Computed values

Calculations on ScIn₂AlGa₂N₆ in Cm with PET-OMat-S (machine-learned potential) yield a unit-cell volume (Z = 2) of 321.5 Å³ and a volume per atom of 13.40 Å³. With DFT-PBEsol, we obtain for NiCuAl in P3m1 a unit cell volume of 36.04 Å³ and a number of formula units Z of 1. Calculations on KBaLaBr₆ in P-31c with r2SCAN+rVV10 yield a cell volume V of 720.9 Å³, a number of formula units Z of 2 and a volume per atom of 40.05 Å³. With DFT-r2SCAN, we obtain for ordered Zr₀.₈Hf₀.₂S₂ in Immm a volume of the unit cell (30 atoms) of 610.0 Å³ and a volume per atom of 20.33 Å³. With DFT-r2SCAN, we obtain for Ba₃Pb₂BiO₉ in P-1 a cell volume V (30 atoms) of 481.2 Å³. With r2SCAN+rVV10, we obtain for Rb₃Ba₂US₆ in C2/m a volume of the conventional unit cell of 758.6 Å³ and a number of formula units Z of 2. With GFN1-xTB (tight binding), we obtain for Ge7Si5 in P3m1 a cell volume V of 279.3 Å³, a number of atoms in the cell of 12 and a volume per atom of 23.28 Å³. Calculations on LaCu3Pd4O12 in Im-3 with r2SCAN+U yield a unit cell volume of 428.4 Å³, a number of atoms in the cell of 40 and a volume per atom of 10.71 Å³.